Calculated properties

Ru5Si3 [Pbam] by DFT (PBEsol) → shear modulus μ 124 GPa, elastic modulus 324 GPa
lanthanum magnesium niobium oxide La₂MgNbO₆ [P2₁/c] by DFT (r2SCAN) → 5d orbital population per La atom (occupied states) 1.2, occupied La 5d band centre relative to the VBM -5.82 eV, 4f orbital population per La atom (occupied states) 0.2, occupied La 4f band centre relative to the VBM -4.49 eV, 4d orbital population per Nb atom (occupied states) 2.7, occupied Nb 4d band centre relative to the VBM -5.46 eV